Computed values

Calculations on a V_In⁰ center in In(TeO₃)F in P2₁/c, no. 14 (In-rich limit) with r2SCAN+rVV10 yield an energy of formation of 7.95 eV.